Within Stillinger-Weber (force field), CdHg$_{3}$Zn$_{2}$Se$_{6}$ (cadmium mercury zinc selenide) (space group P3m1, no. 156) is found to have a volume of the unit cell of 313.2 Å³ and a number of formula units Z of 1. Within r2SCAN+SOC, Ta2Nb3 (space group Fmmm) is found to have a cell volume V (20 atoms) of 361.2 Å³. RuTiAl intermetallic (space group I4mm, no. 107) was studied in TM, where its volume of the unit cell equals 87.42 Å³, its number of atoms in the cell equals 6 and its volume per atom equals 14.57 Å³. KSbO3 (space group Fd-3m) was studied in DFT (r2SCAN), where its unit-cell volume equals 1154 Å³, its number of atoms in the cell equals 80 and its volume per atom equals 14.43 Å³. B$_{3}$PAsSb (space group P3m1, no. 156) was studied in DFT (PBE), where its volume of the conventional unit cell equals 87.83 Å³ and its number of atoms in the cell equals 6. Within DFT (r2SCAN), B$_{2}$Al$_{2}$NAs$_{2}$P (space group P1, no. 1) is found to have a unit cell volume of 114.0 Å³ and a number of formula units Z of 1. Within PET-OMat-S (machine-learned potential), AgCuNiSn intermetallic (space group Pmm2, no. 25) is found to have a unit cell volume (Z = 2) of 123.8 Å³. Within DFT (PBEsol), SrPdAgAsSb (space group P4/nmm, no. 129) is found to have a conventional cell volume of 223.7 Å³, a number of formula units Z of 2 and a volume per atom of 22.37 Å³. Within DFT (r2SCAN), GdPb$_{3}$ intermetallic (space group Pm$\bar{3}$m, no. 221) is found to have a cell volume V of 115.2 Å³, a number of atoms in the cell of 4 and a volume per atom of 28.80 Å³. Within r2SCAN+rVV10, Y$_{3}$ScO$_{6}$ (yttrium scandium oxide) (space group Ia$\bar{3}$, no. 206) is found to have a volume of the conventional unit cell of 1123 Å³ and a number of atoms in the cell of 80. Within optB86b-vdW, AlB2-type WB$_{2}$ (space group P6/mmm, no. 191) is found to have a conventional cell volume (3 atoms) of 26.51 Å³. Within r2SCAN-L, ferruccite (NaBF$_{4}$) is found to have a volume of the unit cell (24 atoms) of 274.6 Å³.